Simulation summary

We ran r²SCAN on SrNi4P3 (space group P4/mmm) and found that its mean Bader charge (Sr) is 1.43 e, its mean Bader charge (Ni) is 0.16 e and its mean Bader charge (P) is -0.69 e.
We ran r²SCAN on NiCo2HfSi5 (space group P3m1) (uniaxial [0001] strain of +0.8%) and found that its density of states within about 0.2 eV of the Fermi level is 0.350 states/eV per atom, its energy relative to the unstrained cell is 0.468 meV/atom and its uniaxial stress, positive in tension is 1.452 GPa.
We ran HSE on W diffusing interstitially in zircon-type ZrSiO4 (charge state +6) and found that its migration barrier (along [0 0 1]) is 1.46 eV.
When tetragonal Nb3Si is calculated with r²SCAN, the formation energy is -0.48 eV per atom.
When Sn2AgCa (space group P4/mmm) is calculated with r²SCAN, the formation energy is -0.31 eV per atom.
When ZrSr2F8 (space group C2/m) is calculated with r²SCAN, the elastic constant (C44) is 37.4 GPa, the elastic constant (C55) is 37.4 GPa, the elastic constant (C66) is 59.9 GPa, the elastic constant (C15) is -27.2 GPa, the elastic constant (C25) is 8.5 GPa and the elastic constant (C35) is 3.9 GPa.
We ran r²SCAN on Ta7InO19 (space group P-6c2) and found that its gap slope with pressure is 26.7 meV/GPa, its computed gap slope with log volume is -5.50 eV, its computed least direct gap slope with log volume is -5.50 eV and its hydrostatic bulk modulus is 206 GPa.
We ran r2SCAN+rVV10 with HSE06 band edges on ZrSSe on MoSi2N4 (remark: this method failed a lab check: barrier for holes) and found that its hole barrier from the lower sheet into the upper is 0.362 eV.
When Ca4RhAg2 (space group R-3m) is calculated with r²SCAN, the mean Bader basin volume (Ca) is 16.3 Å³, the mean Bader basin volume (Rh) is 33.5 Å³ and the mean Bader basin volume (Ag) is 43.4 Å³.
When Cr2Se2ClI (space group Pmm2) ((001) plane strained biaxially by +2%) is calculated with r2SCAN+SOC, the computed band gap is 0.16 eV.
When AlZnCuNi (space group P4mm) is calculated with GGA-PBEsol, the formation energy is -0.33 eV per atom.
We ran LDA on Cu3CsSSe (space group P3m1) and found that its hole mass (harmonic mean over directions) is 0.517 m_e.
When W3Ta2Ti (space group P4/mmm) is calculated with r²SCAN, the quadrupole coupling size (Ta) is 78.0 MHz and the highest NQR line (Ta) is 16.7 MHz.
When KPuS2O8 (space group P-1) is calculated with r2SCAN+U, the computed band gap is 1.74 eV.
When Na2Pt3Ga (space group R-3m) is calculated with r²SCAN, the states at Fermi level with spin-orbit coupling is 0.37 per eV per atom.
When C4N2S6F16As2 (space group P-1) is calculated with r2SCAN+rVV10, the electrons per atom (filled shells, C 2p) is 1.8, the band centre from the valence band top (filled shells, C 2p) is -6.90 eV, the electrons per atom (filled shells, As 4s) is 0.6, the band centre from the valence band top (filled shells, As 4s) is -11.11 eV, the electrons per atom (filled shells, As 4p) is 0.9 and the band centre from the valence band top (filled shells, As 4p) is -7.33 eV.
When half-Heusler PtScSb ((110) plane strained biaxially by -2%) is calculated with GGA-PBEsol, the volume is 20.5 Å³ per atom.
When AlPt4Y (space group Cmmm) is calculated with r²SCAN, the interband ε2 (0.5 eV) is 96, the interband ε2 (0.75 eV) is 57, the interband ε2 (1 eV) is 41, the interband ε2 (1.25 eV) is 28, the interband ε2 (1.5 eV) is 21 and the interband ε2 (2 eV) is 19.
When S_O in Ge3O4 (space group P42/mbc) (Wyckoff site 8g, x = 0.33, y = 0.83, z = 0.25, growth conditions minimizing the defect's E_form) is calculated with r2SCAN with HSE06 band edges (remark: further charges may be stable), the formation energy with Fermi level in mid gap is 1.38 eV.
We ran r2SCAN+D3(BJ) on a nanosheet of Ga2RaBr6 (space group R3) (2L) (remark: doubtful) and found that its surface electron affinity is 3.27 eV.
We ran r2SCAN with HSE06 band edges on H_i in BeMgSi2P4 (space group I-4) and found that its transition level above valence band (+1/-1) is 1.51 eV and its transition level below conduction band (+1/-1) is 0.46 eV.
When MoCs2F5 (space group P4/mmm) is calculated with HLE17 (remark: not the ground state), the net magnetic moment is 0.38 μB per atom.
We ran AM05+U on Sc2ZrO (space group P63/mmc) and found that its computed band gap is 0.00 eV.
We ran r2SCAN+U on Zr2FeNaF11 (space group C2/m) and found that its energy above hull is 3 meV/atom and its density is 3.60 g/cm³.